r2SCAN gives the Ta₀.₇Y₀.₃O₂.₂/4H-SiC interface (remark: a learned potential made the glass) a gate insulator density ρ_ins of 6.645 g/cm^3 and an optical dielectric constant of the insulator of 3.810.